r²SCAN+SOC gives Ir$_{3}$Pd$_{3}$Ge$_{2}$Si (P$\bar{6}$) a density of states within about 0.2 eV of the Fermi energy of 0.613 states/eV per atom.